DFT results

compound & symmetry & functional & unit-cell volume [Å³] & number of formula units Z \\
\hline
HfPtCuIn & P4$_2$/mmc & DFT (r2SCAN) & 137.8 & 2 \\